According to r2SCAN meta-GGA, the (001) face of yttrium iron silicide YFeSi (P4/nmm, #129) has a work function of 2.83 eV.
At the r2SCAN+rVV10 level, C4H8Cl4NOP (P21/c) shows an electrons per atom (filled shells, C 2p) of 2.9, a band centre from the valence band top (filled shells, C 2p) of -4.84 eV, an electrons per atom (filled shells, H 1s) of 0.7, a band centre from the valence band top (filled shells, H 1s) of -4.97 eV, an electrons per atom (filled shells, P 3p) of 1.4 and a band centre from the valence band top (filled shells, P 3p) of -5.54 eV.
According to r2SCAN with spin–orbit coupling, the calcium magnesium zinc fluoride CaMg₂ZnF₈ (Cmmm, #65) has a r2SCAN gap with the coupling of 6.47 eV.
According to r2SCAN+rVV10, the strontium bismuth antimonide SrBiSb (Cmcm, #63) has an interband ε2 (0.5 eV) of 42, an interband ε2 (0.75 eV) of 31, an interband ε2 (1 eV) of 26, an interband ε2 (1.25 eV) of 19, an interband ε2 (1.5 eV) of 15 and an interband ε2 (2 eV) of 11.
At the r2SCAN meta-GGA level, Sc4Cr2Si3C3 (C2/c) shows a plasma frequency of 1.14 eV, a rms Fermi velocity of 1.62 ×10⁵ m/s, a resistivity times mean free path of 74.8 ×10⁻¹⁶ Ω m², a lowest plasma frequency of 0.97 eV, a highest plasma frequency of 1.29 eV and a resistivity times mean free path along best axis of 70.8 ×10⁻¹⁶ Ω m².
At the DD-r2SCANH level, Fe on the Ge site in Bi₂Ge₃O₉ (P6₃/m, #176) (1/6 substitution) shows a calculated widest gap near the Fermi level of 2.684 eV, a calculated gap between filled and empty levels of 2.659 eV, a net spin moment of the cell of 4 μB and a largest spin moment on one atom of 3.485 μB.
According to DFT (PBEsol), V₂NAs (P6₃/mmc, #194) has a volume of 11.4 Å³ per atom.
According to r2SCAN meta-GGA, Mg₃Au₃Zn₂ intermetallic (Immm, #71) has a field gradient Vzz (Zn) of -2.14 ×10²¹ V/m², a field gradient's asymmetry (Zn) of 0.17, a quadrupole coupling size (Zn) of 6.31 MHz and a highest NQR line (Zn) of 1.88 MHz.
According to B3LYP, the sodium aluminum titanium oxide NaAlTi₇O₁₆ (Pmm2, #25) has a density of 3.09 g/cm³ and an energy above competing phases of 79 meV/atom.
According to HSE06 hybrid DFT, Na on the La site in a-La₄₀O₆₀ (remark: this method missed its lab check; a learned potential made the glass) has a standard deviation over sites of the vertical level above valence band (charge -1 to -2) of 0.11 eV.
At the r2SCAN meta-GGA level, the 189Os Mössbauer spectrum of Gd₂OsIrP₂O₂ (P-4m2, #115) shows an isomer shift against a source of ¹⁸⁹Ir (Os) of 0.59 mm/s.
According to vdW-DF3-opt2, YbIn3 (Pm-3m) has a longitudinal speed of sound of 3.18 km/s, a transverse speed of sound of 1.82 km/s and a Debye temperature of 207 K.